- FeF₂ (#60): r2SCAN+U (remark: has imaginary modes) largest imaginary phonon frequency -318 cm^-1, highest phonon frequency ω_max 515 cm^-1, zone-center wavenumber νLO of the highest longitudinal mode 515 cm^-1
- Ba3Dy2O5Cl2 (I4/mmm): r2SCAN (remark: has imaginary modes) largest imaginary phonon frequency -93 cm^-1, highest phonon frequency ω_max 727 cm^-1, zone-center wavenumber νLO of the highest longitudinal mode 727 cm^-1
- Mn₂ScTaO₆ (#14): r2SCAN+U (remark: has imaginary modes) largest imaginary phonon frequency -46 cm^-1, highest phonon frequency ω_max 789 cm^-1